Computed values

According to r2SCAN+rVV10, Y<sub>7</sub>PtBr<sub>12</sub> (R-3) has a formation energy of -1.89 eV/atom.

At the r2SCAN+rVV10 level, SrSb<sub>2</sub> (P2<sub>1</sub>/m) shows a field gradient Vzz (Sr) of 1.89 ×10²¹ V/m², a quadrupole coupling size (Sr) of 14.0 MHz and a highest NQR line (Sr) of 2.32 MHz.

At the HSE06 + SOC level, silver indium selenide (Pna2<sub>1</sub>) shows a undoped Seebeck coefficient (600 K) of -663 μV/K and a undoped Seebeck coefficient (900 K) of -453 μV/K.

According to r²SCAN, Ti2Co6C (Fm-3m) has a states at the Fermi level per eV per atom of its element (Ti 3d) of 0.045, a states at the Fermi level per eV per atom of its element (Co 3d) of 0.36 and a states at the Fermi level per eV per atom of its element (C 2p) of 0.048.

At the r²SCAN level, AgPd(CO<sub>3</sub>)<sub>2</sub> (P-1) shows a mean spins with what they induce (Pd) of 1 μB.

According to r2SCAN with HSE06 band edges, a nitrogen-on-arsenic substitution in cubic boron arsenide (in the growth environment that most promotes this defect) has a formation energy with Fermi level in mid gap of 3.86 eV.

According to r²SCAN, Hf2NbO6 (P21/c) has a density of 8.68 g/cm³, an energy above competing phases of 27 meV/atom and a cohesive energy of 7.46 eV/atom.

According to HSE06 + SOC, B32 NaIn has a undoped Seebeck coefficient with scattering by density of states (300 K) of 4 μV/K, a undoped Seebeck coefficient with scattering by density of states (600 K) of 10 μV/K and a undoped Seebeck coefficient with scattering by density of states (900 K) of 12 μV/K.